| Compound | Method | net change in energy since the start [eV] |
|---|---|---|
| Si: silicon with 3 B added and 2 Si removed, in charge state −1, structure d26f19 | PBEsol | -0.83 |